First-principles data

Task: estimate the r2SCAN meta-GGA result for Sr2Fe3O3S2 [Pbam, No. 55].
Answer: total magnetic moment per atom 0.00 μB per atom